orthorhombic In5As3S3 in Pmm2, #25
functional: G0W0@r²SCAN
calculated smallest vertical QP gap minus fundamental QP gap (G₀W₀ without e–h interaction): 0.00 eV

(101) tetragonal ordered CuGa0.5Al0.5Te2 surface in I-4, #82
functional: r²SCAN
surface energy per unit area: 0.41 J m-2

rhombohedral Ti3SrN4 in R-3m, #166
functional: r²SCAN, for the best-conducting or the mean polarisation
lowest plasmon resonance energy (max-conductivity or avg. polarization): 1.82 eV

monoclinic MgCu2SiTe3S in Cm, #8
functional: r²SCAN
formation energy: -0.44 eV/atom